Calculations on MnFe [P4/mmm] with DFT-r2SCAN (remark: doubtful) yield an enthalpy of mixing ΔH_mix with respect to pure Fm-3m iron and Fm-3m manganese of -35.82 meV atom⁻¹.